Computed values

CdCsPrSe3 (space group Cmcm, No. 63); r2SCAN+rVV10; conventional cell volume 787.4 Å³; number of atoms in the cell 24
CaF2-type nickel disilicide; LDA; conventional cell volume (12 atoms) 152.0 Å³; volume per atom 12.67 Å³
scandium monoboride (ScB) (space group R-3m, No. 166); r²SCAN; conventional cell volume (hexagonal axes, Z = 18) 489.6 Å³
AlCu4Ti (space group F-43m, No. 216); r²SCAN; conventional cell volume 311.5 Å³; number of atoms in the cell 24
NiPtSi (space group F-43m, No. 216); GGA-PBE; conventional cell volume 176.8 Å³; number of atoms in the cell 12; volume per atom 14.74 Å³
IrSbY2 (space group Amm2, No. 38); r²SCAN; conventional cell volume (8 atoms) 194.2 Å³
kesterite-type copper zinc germanium selenide; GGA-PBEsol; conventional cell volume (16 atoms) 343.9 Å³
BiIn2SbSn2 (space group P-4m2, No. 115); PET-OMat-S (machine-learned potential); conventional cell volume 206.2 Å³; number of formula units Z 1